With r²SCAN+rVV10, we obtain for the silver chromium oxide Ag2CrO2 (P-3m1) a largest local moment of 2.30 μ_B, a magnetization of 0.50 T, a magnitude of the spin polarization at the Fermi level of 84 % and an energy gain of the FM state over the most stable alternative spin configuration of 5 meV per magnetic atom.
With r2SCAN, we obtain for CsRuSe2 (C2/c) a largest local moment of 1.15 μ_B, a magnetization of 0.00 T and an energy gain of the FM state over the most stable alternative spin configuration of -52 meV per magnetic atom.